Computed values

Ge3TeSeS4, sheet by r²SCAN (remark: doubtful) -> electron affinity χ 5.48 eV
Si0.95Ba0.05O1.95 glass by r2SCAN+rVV10 (remark: a learned potential made the glass) -> harmonic lattice specific heat CV at 500 K 0.893 J g⁻¹ K⁻¹, harmonic lattice specific heat CV at 600 K 0.952 J g⁻¹ K⁻¹
ordered Hg0.75Cd0.25Se [Pmn21], electrons by HSE06 + spin-orbit coupling -> thermopower at 600 K for a doping level of 1e+18 cm⁻³ -154 μV/K, thermopower at 600 K for a doping level of 1e+19 cm⁻³ -73 μV/K
LiSrNpO5 [C2/c] by r²SCAN -> energy above the convex hull 44 meV/atom, cohesive energy (E_coh) 5.57 eV per atom, mass per unit volume 5.70 g/cm3, ΔEf with SOC -2.876 eV per atom
Cs3Bi2I6Cl3 [P-3m1] by HSE06 -> calculated band gap 2.83 eV [lab value: band gap = 2.07 eV]
K2Pd2UTe4 [C2/m] by r2SCAN+rVV10 -> spontaneous magnetization 0.011 T, spin polarization at the Fermi level 1 %
AgInAu2Sn2 [R3m] by HSE06 -> mean atomic volume 23.4 Å³/atom
Ag5CuF8 [I-4] by r2SCAN shifted to the HSE06 gap -> calculated absorption edge offset above Eg 0.34 eV, E_onset (direct absorption, α = 10/μm) 1.87 eV, ideal solar cell efficiency for a 0.5 μm thick absorber with direct absorption only 20.2 %
In5P3Te3 [Pmm2] by r2SCAN+rVV10 -> stiffness coefficient c11 88.2 GPa, stiffness coefficient c12 17.6 GPa, stiffness coefficient c13 35.6 GPa, stiffness coefficient c22 82.0 GPa, stiffness coefficient c23 35.3 GPa, stiffness coefficient c33 67.1 GPa
orthorhombic praseodymium scandate by r2SCAN+rVV10 (remark: 4f moments left out) -> magnetization M 0.00 μB per atom
Pd7InP2Te2 [I4/mmm] by r²SCAN -> Pd 4d partial density of states at the Fermi level per eV per Pd atom 0.13, In 5s partial density of states at the Fermi level per eV per In atom 0.075, In 5p partial density of states at the Fermi level per eV per In atom 0.19, P 3p partial density of states at the Fermi level per eV per P atom 0.27, Te 5s partial density of states at the Fermi level per eV per Te atom 0.020, Te 5p partial density of states at the Fermi level per eV per Te atom 0.52
LiTlSnSe2 [C2/m] by r2SCAN+rVV10 -> tin electric field gradient (Vzz) -12.5 ×10²¹ V/m², η of the EFG at Sn 0.13
Sr2Ni4GeAs3 [P-4m2] by r²SCAN -> hyperbolic bandwidth 0.00 eV, avg. Im ε_inter for λ from 800 to 2500 nm 27
ordered TiSe0.25Te1.75 [Pm], using the Mo4SeTe7 cell parameters by vdW-DF-cx -> calculated band gap 0.00 eV
La4Ir2F [Fd-3m] by r²SCAN -> total spin moment M_spin with spin–orbit coupling (SOC) 0.83 μB per formula unit
La2ScAlS6 [P21/c] by r²SCAN -> αh 1.46, stabilisation energy of the hole polaron 62 meV, hole effective mass including the polaron correction 0.84 m_0, average LO phonon energy 41 meV